Computed values

| crystal | space group | method | result | expt. |
|---|---|---|---|---|
| Nb₂BiGe₂Sb | P4mm, no. 99 | PET-MAD-S 1.6 (machine-learned potential) | lowest q = 0 optical phonon frequency ν_opt (minus sign if imaginary) 95.50 cm-1 | - |
| CrLiGeO₄ | P4₁22, no. 91 | r²SCAN+U | density ρ 4.69 g/cm³; energy above the convex hull of competing phases -40 meV/atom | CrLiGeO4 (spinel, Fd-3m): density 4.72 g/cm³ (X-ray density) |
| TlNaTeO₃ | Iba2, no. 45 | r²SCAN+rVV10 | density ρ 6.43 g/cm³; atomisation energy per atom 3.74 eV/atom | - |
| MoTiN | I4₁md, no. 109 | PBEsol | B_0 195 GPa | - |